Calculated properties

Task: estimate the r2SCAN result for Ca2 Mo1 N3 (space group P1̄).
Answer: rms displacement along one axis at 298 K (Ca) 0.091 Å, rms displacement along one axis at 298 K (Mo) 0.067 Å and rms displacement along one axis at 298 K (N) 0.100 Å

Q: What does r2SCAN give for Al2 Os1 (space group I4/mmm)?
A: The rms displacement along one axis at 298 K (Os) is 0.048 Å and the rms displacement along one axis at 298 K (Al) is 0.063 Å.

Q: What does r2SCAN give for As2 Ca1 O6 (space group P6₃/mcm)?
A: The rms displacement along one axis at 298 K (Ca) is 0.078 Å, the rms displacement along one axis at 298 K (As) is 0.060 Å and the rms displacement along one axis at 298 K (O) is 0.075 Å.

Q: What does r2SCAN give for Al6 Hf6 N1 (space group Fd3̄m)?
A: The rms displacement along one axis at 298 K (Hf) is 0.060 Å, the rms displacement along one axis at 298 K (Al) is 0.071 Å and the rms displacement along one axis at 298 K (N) is 0.070 Å.

Task: estimate the r2SCAN result for Sc2Se2S (space group C2/m).
Answer: rms displacement along one axis at 298 K (Sc) 0.092 Å, rms displacement along one axis at 298 K (Se) 0.088 Å and rms displacement along one axis at 298 K (S) 0.088 Å

Q: What does r2SCAN give for Aurivillius-phase Bi₂W₂O₉ (space group Pbcn)?
A: The rms displacement along one axis at 298 K (Bi) is 0.084 Å, the rms displacement along one axis at 298 K (W) is 0.059 Å and the rms displacement along one axis at 298 K (O) is 0.092 Å.

Q: What does r2SCAN+rVV10 give for Au3 Pr3 Sb4 (space group I4̄3d)?
A: The rms displacement along one axis at 298 K (Pr) is 0.088 Å, the rms displacement along one axis at 298 K (Au) is 0.094 Å and the rms displacement along one axis at 298 K (Sb) is 0.082 Å.

Task: estimate the r2SCAN+U result for Ba4 Co1 Nb1 O8 (space group Cmmm).
Answer: rms displacement along one axis at 298 K (Ba) 0.082 Å, rms displacement along one axis at 298 K (Co) 0.072 Å, rms displacement along one axis at 298 K (Nb) 0.063 Å and rms displacement along one axis at 298 K (O) 0.092 Å